DFT results

- MnOsPtGa (R3m): GGA-PBE net moment per formula unit 0.00 μB
- MnCoPt3Ni3 (Pmm2): GGA-PBE (remark: another spin order may be lower) net moment 8.83 μB per formula unit
- ZnTiN2 (P3m1): HSE06+D3 net magnetic moment 0.00 μB per formula unit
- CsCu2VS4 (Ama2): r2SCAN+rVV10 magnetic moment 0.00 μB per formula unit
- Ac2Ti2O7 (Cmc21): r²SCAN total magnetic moment 0.00 μB per formula unit
- Ni2As2VO8 (P21/c): PBE+U total magnetic moment 0.00 μB/formula unit
- Y4As2Se3 (C2/m): r²SCAN net magnetic moment per formula unit 0.00 μB
- Mn2AlB2 MAB phase: GGA-PBEsol (remark: other calculations of this phase find no net moment) magnetic moment 0.64 μB/formula unit
- Pt7Co (I4/mmm): r2SCAN-L (remark: not the ground state) total magnetic moment 0.00 μB per formula unit
- W2OsIr (Pmm2): r²SCAN net magnetic moment 0.00 μB per formula unit
- Mn4Sb3As (P-6m2): r²SCAN total magnetic moment per formula unit 14.00 μB
- NH4FeF4 (I-4c2): r2SCAN+rVV10 magnetic moment 0.00 μB/formula unit
- KSr5TaO8 (I4mm): r²SCAN net moment per formula unit 0.00 μB
- TaCr3O8 (Pc): PBE+U (remark: another spin order may be lower) magnetic moment 7.00 μB per formula unit
- In7RuV8O32 (C2/m): HSE (remark: the magnetic order is undecided) net magnetic moment per formula unit 1.00 μB
- Ba5Ag6 (Cmmm): r²SCAN total spin moment 0.00 μB per formula unit
- YTh2N3 (P-3m1): r²SCAN total spin moment per formula unit 0.00 μB
- tetragonal perovskite TiSnO3 (P4mm): r²SCAN net magnetic moment per formula unit 0.00 μB
- FePt3Ni12 (P4/mmm): GGA-PBEsol net magnetic moment per formula unit 11.60 μB
- Tl3InNp2Se6 (C2/m): r2SCAN+rVV10 net moment 8.00 μB per formula unit
- ScMnCoRu (F-43m): r²SCAN magnetic moment per formula unit 0.00 μB
- Ti2Ta4Ni3 (I4/mcm): r²SCAN net moment per formula unit 0.00 μB
- Bi2GeO5 (Cmc21): r2SCAN+rVV10 magnetic moment 0.00 μB per formula unit
- Nd2O2S (P-3m1): r2SCAN+rVV10 (remark: 4f moments left out) total spin moment 0.00 μB/formula unit